Calculated properties

compound  symmetry  functional  remark  result
Mg5Li  #189  r2SCAN  -  cell volume V 132.0 Å³; number of formula units Z 1
BiAsO4  #15  r2SCAN  -  cell volume V 272.4 Å³; number of formula units Z 4; volume per atom 11.35 Å³
Co7Ir  #225  r2SCAN  -  cell volume V (32 atoms) 367.7 Å³
BeCN2  #165  r2SCAN  -  cell volume V 560.2 Å³; number of formula units Z 12
K3AgBr4  #221  PBE  -  cell volume V 271.5 Å³; number of formula units Z 1; volume per atom 33.94 Å³
In2HfZrSi2  #164  PBE  -  cell volume V 116.9 Å³; number of formula units Z 1; volume per atom 19.49 Å³
CsCl-type ScMg  -  LDA  -  cell volume V 43.42 Å³; number of formula units Z 1
Na3SF  Pm-3m  SevenNet-l3i5 (machine-learned potential)  -  cell volume V (Z = 1) 85.55 Å³; volume per atom 17.11 Å³
BaSr2Te3  #164  PET-OMat-S (machine-learned potential)  -  cell volume V (Z = 1) 240.8 Å³
Ba2OI2  #72  MACE-MPA-0 (machine-learned potential)  -  cell volume V 746.2 Å³; number of formula units Z 4; volume per atom 37.31 Å³
Ca2SnGeTe4  #36  r2SCAN  -  cell volume V 1029 Å³; number of formula units Z 4
ordered Cs0.5Rb0.5Hf2Zr2N5  #51  r²SCAN+rVV10  -  cell volume V (40 atoms) 548.8 Å³
Ta2CrMn  #225  SCAN  -  cell volume V (Z = 4) 225.8 Å³
Au3CuSn4  #10  PET-MAD-S 1.6 (machine-learned potential)  -  cell volume V 175.2 Å³; number of formula units Z 1
CrRh2  #71  PBEsol  not the ground state; doubtful  cell volume V (6 atoms) 76.85 Å³
Nb8Mn3Fe5  #221  r2SCAN  -  cell volume V 230.8 Å³; number of atoms in the cell 16